DFT results

crystal	symmetry	method	Drude plasma frequency from r2SCAN, SOC-corrected where applicable [eV]
TaTi7N8	Fm-3m, cubic	the bands' velocities (r2SCAN, with PBEsol's spin-orbit correction)	7.70
ScPtGe	Pnma	the bands' velocities (r2SCAN, with PBEsol's spin-orbit correction)	3.64